| compound | space group | system | method | lattice thermal conductivity κL in the a direction [W/m·K] | b-axis lattice thermal conductivity [W/m·K] | lattice thermal conductivity along the c axis [W/m·K] |
|---|---|---|---|---|---|---|
| α-sodium manganese dioxide | C2/m, monoclinic | at 300 K | r2SCAN+U | 8.0 | 29 | 6.2 |
| VCoAs | Pnma, orthorhombic | at 600 K | DFT (r2SCAN) | 6.9 | 7.5 | 7.7 |
| GdV(PO4)2 | C2, monoclinic | at 300 K | r2SCAN+U | 2.6 | 3.9 | 3.3 |
| alpha-MnMoO4-type chromium vanadate | - | at 600 K | r2SCAN+U | 4.6 | 4.1 | 4.8 |